Computed values

Task: estimate the DFT-LDA result for CoLa3Sn (Pm-3m).
Answer: unit cell volume 140.4 Å³ and number of atoms in the cell 5

Q: What does r²SCAN give for Hf2SnSb3 (P-4m2)?
A: The volume of the unit cell is 142.9 Å³, the number of atoms in the cell is 6 and the volume per atom is 23.82 Å³.

Task: estimate the PET-OMat-S (machine-learned potential) result for FeMnNi4Pt2 (Pmmm).
Answer: volume of the conventional unit cell (Z = 1) 100.2 Å³

Task: estimate the r²SCAN result for GeO6Sr2Zr (Fm-3m).
Answer: unit cell volume 499.6 Å³, number of atoms in the cell 40 and volume per atom 12.49 Å³